Crystal, Space group, Theory, Result
Y2Ni5C3, #127, r2SCAN, n(Y 4d) per atom summed over filled states 2.0; mean energy of the filled yttrium 4d states measured from the Fermi level -2.86 eV; n(Ni 3d) per atom summed over filled states 8.7; mean energy of the filled nickel 3d states measured from the Fermi level -2.21 eV; n(C 2p) per atom summed over filled states 3.5; mean energy of the filled carbon 2p states measured from the Fermi level -5.46 eV
C7H14F3O3STe2, #2, r²SCAN+rVV10, n(C 2p) per atom summed over filled states 2.9; centre of gravity of the occupied C 2p states with respect to the top of the valence band -5.13 eV; n(H 1s) per atom summed over filled states 0.7; centre of gravity of the occupied H 1s states with respect to the top of the valence band -5.31 eV; n(O 2p) per atom summed over filled states 4.8; centre of gravity of the occupied O 2p states with respect to the top of the valence band -4.00 eV